DFT results

Compound; Symmetry; System; Theory; Remark; Result
Li2 Mg1 S2 Se2 Si1; Fmm2; -; M06; -; theoretical band gap 4.25 eV
LiAgP2; Cc; -; r2SCAN shifted to the HSE06 gap; -; "theoretical onset above band gap 0.58 eV; onset of direct absorption at 10 per μm 1.58 eV; direct absorption at 589 nm 27 per μm; efficiency of an ideal solar cell 0.5 μm thick by direct absorption 10.0 %"
La2MgCu3Zn4; P-4m2; -; r2SCAN meta-GGA; -; "unscreened plasma energy of free electrons 5.01 eV; least unscreened plasma energy over polarisations 4.33 eV; lowest plasmon 12.19 eV; plasmonic quality −ε1/ε2 at 633 nm 0.59; sunlight absorbed by an opaque piece 30 %; daylight through a 10 nm film 32 %"
Mn1 O4 Te1; P2/c; -; r2SCAN+U; -; sizes of spin moments (with spin-orbit coupling, Mn) 4.17 μB
Rh7 Ti1; Fm3̄m; -; GFN1-xTB (tight binding); -; lowest optical phonon at the zone centre (negative if imaginary) 103.4 cm⁻¹
Ba2 Ir1 O4; I4/mmm; +2% (001) biaxial strain; rev-vdW-DF2; -; volume 16.1 Å³ per atom
Al1 Co1 O3; R3̄; -; r2SCAN+U; -; "rms displacement along one axis at 0 K (Co) 0.031 Å; rms displacement along one axis at 0 K (Al) 0.041 Å; rms displacement along one axis at 0 K (O) 0.047 Å"
K4AmP2S8; Ibam; -; r2SCAN+rVV10; -; formation energy -1.23 eV per atom
Ba6TeSe2S3; C2/m; (11-2) surface, ending in Ba over Ba4TeSe2S3; r2SCAN+rVV10; -; tensile surface stress averaged over directions 0.7 N/m
V6AlSb; Amm2; -; r2SCAN meta-GGA; -; "plasma frequency 2.14 eV; rms Fermi velocity 2.33 ×10⁵ m/s; resistivity times mean free path 26.7 ×10⁻¹⁶ Ω m²; lowest plasma frequency 1.67 eV; highest plasma frequency 2.54 eV; resistivity times mean free path along best axis 19.3 ×10⁻¹⁶ Ω m²"
Mg3TeSe2; Cc; Sm on Mg's site, site 4a at 0.03 0.24 0.5, in the growth that favours it most; r2SCAN+rVV10 with HSE06 band edges; further charges may be stable; "formation energy with Fermi level at valence band top (charge +1) -1.00 eV; formation energy with Fermi level at valence band top (charge 0) 1.65 eV; formation energy with Fermi level at valence band top (charge -1) 5.53 eV"
6H-perovskite LiBa₃Ir₂O₉; -; -; r2SCAN meta-GGA; -; formation energy -2.01 eV per atom